Simulation summary

crystal	symmetry	theory	result
Ba2PdGe2O7	C2/c	r2SCAN	volume of the unit cell (Z = 4) 781.4 Å³
braunite (Mn7SiO12)	-	r2SCAN+U	unit cell volume 1682 Å³; number of formula units Z 8
LiPtH2	P4/mmm	r2SCAN	unit cell volume (Z = 1) 35.16 Å³; volume per atom 8.790 Å³
MgNiGe2O6	C2/c	r2SCAN+U	unit cell volume 432.4 Å³; number of atoms in the cell 40
Ta3Si	I-4	r2SCAN+SOC	cell volume V 537.5 Å³; number of formula units Z 8; volume per atom 16.80 Å³
ordered W0.25Mo0.75Te2	Pmm2	r2SCAN+rVV10	unit-cell volume 309.4 Å³; number of atoms in the cell 12
KLaFe4Co2	Amm2	r2SCAN	unit cell volume (16 atoms) 299.5 Å³; volume per atom 18.72 Å³
Th2Pd2Sn	P4/mbm	LDA	unit cell volume (Z = 2) 226.8 Å³; volume per atom 22.68 Å³
Pd4Bi	R-3m	r2SCAN	volume of the unit cell (hexagonal axes) 1003 Å³; number of formula units Z 12
CaYCu4	F-43m	PBEsol	cell volume 394.6 Å³; number of atoms in the cell 24
Zn2Zr7N10	C2/m	r2SCAN	unit cell volume (Z = 2) 516.0 Å³
CsRbPtC2	P3m1	MACE-MPA-0 (machine-learned potential)	volume of the conventional unit cell 138.1 Å³; number of formula units Z 1
fluorite HfO2	-	PBEsol	conventional cell volume 126.5 Å³; number of atoms in the cell 12
ZnAl2ZrN4	Pm	LDA	volume of the unit cell 92.59 Å³; number of formula units Z 1; volume per atom 11.57 Å³
TlAuBi2	P4/mmm	PBE	unit cell volume 111.1 Å³; number of atoms in the cell 4; volume per atom 27.77 Å³
rock-salt YS	Fm-3m	r2SCAN	unit cell volume 168.5 Å³; number of atoms in the cell 8
YCu9Si2	I4_1/amd	r2SCAN	unit cell volume (Z = 4) 628.3 Å³
Au2BrF	Cmm2	optB86b-vdW	conventional cell volume 174.3 Å³; number of atoms in the cell 8
SnPtS4	Imma	PBEsol	cell volume V (Z = 4) 525.1 Å³; volume per atom 21.88 Å³
CuAsS	P-3m1	PBEsol	unit cell volume (6 atoms) 112.8 Å³; volume per atom 18.80 Å³
TaNbIr	Cmm2	r2SCAN	unit cell volume 997.8 Å³; number of atoms in the cell 60
ordered ScAl0.5Ga0.5	Amm2	PET-OMat-S (machine-learned potential)	volume of the conventional unit cell 159.3 Å³; number of atoms in the cell 8; volume per atom 19.91 Å³
TaMo	Cmme	EAM (force field)	volume of the conventional unit cell 133.5 Å³; number of formula units Z 4
Si5C3SnGe	Cm	r2SCAN	cell volume V (Z = 2) 297.5 Å³